Task: estimate the HSE06 result for Cu2Zn2SiS2Cl2 (I-4m2).
Answer: calculated direct gap E_g^dir 2.69 eV, density ρ 3.78 g/cm³ and energy relative to competing phases 226 meV per atom

Task: estimate the GW (G0W0@r2SCAN) result for La4Se7S (P1).
Answer: calculated direct gap E_g^dir 1.55 eV, Z_VBM 0.76, Z factor at the conduction band edge 0.79, bandgap calculated with spin–orbit coupling (SOC) 0.75 eV and calculated lowest direct bandgap including spin-orbit interaction 1.54 eV

Task: estimate the HSE06 result for Nd3O4F (#166) (remark: 4f levels left out).
Answer: calculated direct gap E_g^dir 5.70 eV

Q: What does HSE06 give for C10H8N2O8 (#14)?
A: The calculated direct gap E_g^dir is 3.03 eV and the bandgap calculated with spin–orbit coupling (SOC) is 2.99 eV.

Q: What does HSE06 give for Ba4PaIr3O12 (#166)?
A: The calculated direct gap E_g^dir is 1.87 eV, the bandgap calculated with spin–orbit coupling (SOC) is 1.55 eV and the calculated lowest direct bandgap including spin-orbit interaction is 1.66 eV.

Q: What does HSE06 give for Pb2Ti3O8 (C2/m)?
A: The calculated direct gap E_g^dir is 3.00 eV.

Task: estimate the HSE06 result for Cs2CuF6 (#139).
Answer: calculated direct gap E_g^dir 1.98 eV

Task: estimate the HSE06 result for Mn2Fe(CN)6 (#162).
Answer: calculated direct gap E_g^dir 4.93 eV

Task: estimate the r2SCAN+rVV10 result for RbFeS2 (#15).
Answer: calculated direct gap E_g^dir 1.48 eV

Q: What does HSEsol give for LaGaTe2 (#11)?
A: The calculated direct gap E_g^dir is 1.50 eV, the bandgap calculated with spin–orbit coupling (SOC) is 1.37 eV, the density ρ is 6.75 g/cm³ and the energy relative to competing phases is 9 meV per atom.

Q: What does r2SCAN give for K2Al2O3F2 (#12)?
A: The calculated direct gap E_g^dir is 4.80 eV.

Task: estimate the HSE06, corrected for spin-orbit coupling result for tetragonal scheelite BiVO4.
Answer: calculated direct gap E_g^dir 3.28 eV

Task: estimate the r2SCAN result for Sn3W2O9 (#176).
Answer: calculated direct gap E_g^dir 2.81 eV

Task: estimate the HSE06 result for Al2SeS2 (#109).
Answer: calculated direct gap E_g^dir 3.93 eV and bandgap calculated with spin–orbit coupling (SOC) 3.78 eV

Task: estimate the r2SCAN+U+rVV10 result for CH7ClCuN2O6 (Pnma).
Answer: calculated direct gap E_g^dir 2.57 eV

Q: What does HSE06 give for orthorhombic Y2W3O12?
A: The calculated direct gap E_g^dir is 6.23 eV.